Computed values

We ran r2SCAN meta-GGA on monoclinic Sr<sub>2</sub>Pd<sub>6</sub>As (space group C2/m) and found that its elastic constant C<sub>46</sub> is -7.8 GPa.

When tetragonal LaBi<sub>2</sub>O<sub>4</sub>I (space group P4/mmm) is calculated with r2SCAN meta-GGA, the 6p-projected electron count per Bi site in the occupied bands is 1.5, the VBM-referenced center of mass of the occupied Bi 6p partial DOS is -3.52 eV, the 2p-projected electron count per O site in the occupied bands is 4.9, the VBM-referenced center of mass of the occupied O 2p partial DOS is -2.32 eV, the 5p-projected electron count per I site in the occupied bands is 5.5 and the VBM-referenced center of mass of the occupied I 5p partial DOS is -1.27 eV.

We ran r2SCAN meta-GGA on Y4GaSi3 (space group Pmm2) and found that its 4d-projected electron count per Y site in the occupied bands is 2.1, its Y 4d-band center vs. E<sub>F</sub> (occupied states) is -2.03 eV, its 4s-projected electron count per Ga site in the occupied bands is 1.1, its Ga 4s-band center vs. E<sub>F</sub> (occupied states) is -6.56 eV, its 4p-projected electron count per Ga site in the occupied bands is 2.4 and its Ga 4p-band center vs. E<sub>F</sub> (occupied states) is -2.34 eV.

We ran r2SCAN meta-GGA on tetragonal TaFeIr<sub>2</sub> (space group I-4m2) (lattice parameters set to CrFeIr<sub>2</sub> values) and found that its lowest Γ-point phonon frequency excluding acoustic modes (imaginary reported as negative) is 135.6 1/cm.

When tetragonal K<sub>4</sub>HfSe<sub>4</sub> (space group P4<sub>2</sub>/nmc) is calculated with r²SCAN+rVV10, the CBM effective mass is 0.63 m0.

We ran r2SCAN meta-GGA on V3AsN (space group Cmcm) (remark: The state that began with all its spins parallel has lost its moments, and lies 15 meV per spin above this order in r2SCAN, which is far less than parallel spins do in the model. So its spins don't follow the model, and none of these values can be relied on) and found that its antiferromagnetic transition temperature is 298 K, its mean-field ordering temperature is 630 K and its asymptotic Curie temperature is -516 K.

We ran dielectric-dependent PBE0 on Si<sub>0.9</sub>Al<sub>0.1</sub>O<sub>1.95</sub> on SiGe<sub>3</sub> (remark: a learned potential made the glass; this method failed its lab check) and found that its computed insulator band gap is 9.318 eV.

When monoclinic Mo<sub>2</sub>CoNi<sub>6</sub> (space group C2/m) is calculated with r2SCAN meta-GGA, the Co quadrupolar coupling constant C<sub>Q</sub> (absolute value) is 28.0 MHz and the Co NQR frequency ν<sub>NQR</sub> (highest line) is 6.00 MHz.

When triclinic AgCrF<sub>6</sub> (space group P-1) is calculated with r²SCAN+U, the E<sub>hull</sub> is 0.0 meV/atom and the mass density is 4.41 g cm⁻³.

We ran r2SCAN meta-GGA on orthorhombic Fe<sub>2</sub>CoSi (space group Immm) and found that its bulk modulus B<sub>0</sub> is 194 GPa.

When electrons in B2 IrAl (space group Pm-3m) is calculated with HSE06 with spin–orbit coupling, the Seebeck coefficient at 600 K and a carrier concentration of 1e+18 cm⁻³ is -6 μV K⁻¹, the Seebeck coefficient at 600 K and a carrier concentration of 1e+19 cm⁻³ is -6 μV K⁻¹, the Seebeck coefficient at 600 K and a carrier concentration of 1e+20 cm⁻³ is -6 μV K⁻¹ and the Seebeck coefficient at 600 K and a carrier concentration of 1e+21 cm⁻³ is -7 μV K⁻¹.

We ran HSE06 hybrid DFT on tetragonal BaVO<sub>2</sub>H (space group P4/mmm) and found that its largest atomic spin magnetic moment is 1.789 Bohr magnetons.

When an Al<sub>Mg</sub> center in rock salt MgSe (defect formation energy minimized over growth conditions) is calculated with r²SCAN with HSE06 band edges, the midgap formation energy is 0.19 eV.

When non-crystalline Hf<sub>0.54</sub>Zr<sub>0.33</sub>Al<sub>0.13</sub>O<sub>1.94</sub> is calculated with r²SCAN+rVV10 (remark: a learned potential made the glass), the ρ is 7.55 g cm⁻³.

When cubic Ba<sub>2</sub>SrSeO<sub>6</sub> (space group Fm-3m) is calculated with SCAN+rVV10, the average volume per atom is 14.6 A^3/atom.

When trigonal KZr<sub>2</sub>RhIr<sub>3</sub>PdAl<sub>2</sub>SbAs (space group P3m1) is calculated with r2SCAN meta-GGA, the ΔE<sub>f</sub> is -0.91 eV per atom.